Computed values

formula	symmetry	functional	result
Rb2S3 (rubidium trisulfide)	#36	PBEsol	unit cell volume (Z = 4) 584.6 Å³; volume per atom 29.23 Å³
AgGaSSe	#9	HSE06	volume of the unit cell 373.9 Å³; number of formula units Z 4; volume per atom 23.37 Å³
FeTa2Zn	#123	PBEsol	cell volume 58.86 Å³; number of formula units Z 1
Li3Zr4Ni4In3Pb	R3m	HSE06	cell volume (hexagonal axes) 739.8 Å³; number of formula units Z 3
K2CuI	Cmcm	r2SCAN	volume of the conventional unit cell 633.2 Å³; number of formula units Z 4
CdGa4As4Se	R3m	PET-OMat-S+D3(BJ) (machine-learned potential)	unit-cell volume (hexagonal axes, Z = 3) 718.8 Å³
Ge2LaNi	#63	HSEsol	unit cell volume 297.8 Å³; number of atoms in the cell 16
ordered inverse spinel Mg2MnO4	-	r2SCAN	conventional cell volume (28 atoms) 285.9 Å³
Be2N3P	#44	r2SCAN	cell volume V (12 atoms) 93.12 Å³; volume per atom 7.760 Å³
C2Mo2V	#166	r2SCAN	unit cell volume (hexagonal axes) 165.3 Å³; number of formula units Z 3; volume per atom 11.02 Å³
N3Ti2Zr	#164	PET-OMat-S (machine-learned potential)	volume of the unit cell (6 atoms) 62.79 Å³; volume per atom 10.47 Å³
H6KLaMg	#156	MACE-MPA-0 (machine-learned potential)	unit cell volume (Z = 1) 105.6 Å³
Fe7Ni	Im-3m	PBE	unit cell volume (16 atoms) 187.0 Å³; volume per atom 11.69 Å³
Cu2Ga2O5	#160	PBEsol	conventional cell volume (hexagonal axes) 290.9 Å³; number of atoms in the cell 27
gamma-Si3N4	Fd-3m	HSE06	unit cell volume 458.6 Å³; number of formula units Z 8
AuCs5Se2	#129	r²SCAN+rVV10	cell volume (16 atoms) 731.0 Å³